Calculations on CaNiCu (#8) with r²SCAN yield a spectral width of the indefinite-permittivity range of 0.00 eV and a mean ε2 over 800–2500 nm (interband only, no Drude term) of 30.

Calculations on CaAgTeBr (R-3m) with rev-vdW-DF2 yield an average electron effective mass of 0.24 m_0.

Calculations on Sn4As3 on AlGaN2(0001) with r²SCAN yield a specific interfacial energy of 1.13 J/m2.

With r²SCAN, we obtain for Zr$_{2}$FePdSb$_{2}$ (#122) an rms displacement of Zr along c at 298 K of 0.066 angstrom, an rms displacement of Zr perpendicular to c at 298 K of 0.066 angstrom, an rms displacement of Fe along c at 298 K of 0.065 angstrom, an rms displacement of Fe perpendicular to c at 298 K of 0.066 angstrom, an rms displacement of Pd along c at 298 K of 0.068 angstrom and an rms displacement of Pd perpendicular to c at 298 K of 0.067 angstrom.

With SevenNet-0 (machine-learned potential), we obtain for BaYbB$_{2}$O$_{6}$ (#148) a Hill shear modulus of 15.94 GPa, an aggregate Young's modulus Y (VRH) of 43.42 GPa, a c$_{11}$ of 100.7 GPa, a c$_{12}$ of 54.58 GPa, a c$_{13}$ of 41.53 GPa and a c$_{33}$ of 47.80 GPa.

With r²SCAN+U, we obtain for Mn$_{3}$TiP$_{6}$Te$_{2}$O$_{24}$ (#146) a crystal density of 3.54 g/cm3.

Calculations on Al$_{3}$NAs$_{2}$ (#164) with PET-OMAD-S (machine-learned potential) yield a lowest ω$_{opt}$(Γ) (< 0 if imaginary) of -119.9 cm⁻¹.

Calculations on SrAuSn3 (Cmmm) with r²SCAN yield a density of states at the Fermi energy of 0.30 per eV per atom.